Computed values

Compound; Symmetry; System; Functional; Result; expt.
tetragonal intermetallic VMnAl2; P4/mmm; -; DFT-PBEsol; "lattice parameter a 2.691 Å; lattice constant c 7.378 Å; mass density 4.968 g/cm3; average nearest-neighbour interatomic distance 2.607 Å; smallest first-neighbour distance of manganese 2.579 Å; longest Mn–X distance (X = first-shell neighbor) 2.691 Å"; -
rhombohedral Sr3Bi2S4Te2; R-3m; -; r2SCAN+D3(BJ); "lattice parameter a 4.258 Å; lattice constant c 61.83 Å; mass density 5.463 g/cm3; average nearest-neighbour interatomic distance 3.006 Å"; -
Cs2HfF6; P-3m1; -; DFT-r2SCAN; "lattice parameter a 6.382 Å; lattice constant c 4.984 Å; mass density 5.274 g/cm3; average nearest-neighbour interatomic distance 2.250 Å"; a = 6.39, c = 5 Å (hexagonal, powder, X-ray diffraction card)
3R-MoSSe; -; +0.75% biaxial strain in the (0001) plane; r2SCAN+D3(BJ); "lattice parameter a 3.261 Å; lattice constant c 18.83 Å; mass density 5.943 g/cm3; average nearest-neighbour interatomic distance 2.451 Å; smallest first-neighbour distance of selenium 2.526 Å; longest Se–X distance (X = first-shell neighbor) 2.526 Å"; -
rhombohedral intermetallic TaNbCuAl3; R3m; -; DFT-r2SCAN; "lattice parameter a 5.115 Å; lattice constant c 11.89 Å; mass density 7.737 g/cm3; average nearest-neighbour interatomic distance 2.609 Å; smallest first-neighbour distance of tantalum 2.888 Å; longest Ta–X distance (X = first-shell neighbor) 3.142 Å"; -
TiRhBi; F-43m; -; DFT-r2SCAN; "lattice parameter a 6.237 Å; mass density 9.850 g/cm3; average nearest-neighbour interatomic distance 2.701 Å"; -
rock-salt KCl; Fm-3m; -; vdW-DF-cx; lattice parameter a 6.293 Å; a = 6.29 Å (face-centered cubic, powder)
tetragonal Bi2O2Se; I4/mmm; rhenium atom occupying a bismuth lattice site (Re_Bi), 1 in 18; DFT-r2SCAN; "lattice parameter a 3.896 Å; lattice constant c 12.45 Å; mean dopant–neighbour distance over the 4 closest atoms 1.929 Å; volume change per atom 1.499 %"; -